DFT results

According to r²SCAN+rVV10, tetragonal UCs4O5 (space group I4, no. 79) has a volume of 23.4 Å³ per atom.
According to GGA-PBE, AlTaO4 (space group Pbcn) (-2% uniaxial strain along [010]) has a calculated smallest direct gap of 3.575 eV.
According to rev-vdW-DF2, monoclinic NaHS·H2O (space group C2/m, no. 12) has a net moment of 0.00 μB per atom.
According to r²SCAN+U fit to orders, orthorhombic Mn2Sr2O5 (space group Pbam, no. 55) has a magnon bandwidth by the fit to orders of 100 meV, a Curie-Weiss temperature by the fit to orders of 57 K, a magnon speed by the fit to orders of 16.2 km/s and a mean-field Néel temperature by the fit to orders of 499 K.
According to r²SCAN, orthorhombic HfO5Cl2 (space group C222, no. 21) has a density of 3.88 g/cm³, an energy above competing phases of 349 meV/atom and a cohesive energy of 4.01 eV/atom.
At the r²SCAN+U level, orthorhombic Ti2InKO6 (space group Pmc21, no. 26) shows an energy of formation of -2.70 eV per atom.
At the GGA-PBE level, rhombohedral CoPdSe2 (space group R-3m, no. 166) (-2.4% biaxial strain in the (0001) plane) shows a volume of 18.0 Å³ per atom.
According to r²SCAN, rhombohedral Ni2Sm4CaB6 (space group R-3m, no. 166) has a density of 6.53 g/cm³, an energy above competing phases of 50 meV/atom and a states at Fermi level of 0.58 per eV per atom.
At the r²SCAN+rVV10 level, monoclinic KScSi2O7H2 (space group P21, no. 4) shows a density of 2.68 g/cm³, an energy above competing phases of 49 meV/atom and a cohesive energy of 5.69 eV/atom.
According to r²SCAN, tetragonal Rh4BaLi2Ge2 (space group P4/mmm, no. 123) has an energy of formation of -0.43 eV per atom.
At the r²SCAN level, rhombohedral Rh3Ce2Si (space group R-3m, no. 166) shows a density of 9.76 g/cm³, an energy above competing phases of 0 meV/atom, a cohesive energy of 5.80 eV/atom and a states at Fermi level of 0.79 per eV per atom.
At the SCAN level, elpasolite NaCs2SbCl6 shows a calculated smallest direct gap of 3.524 eV.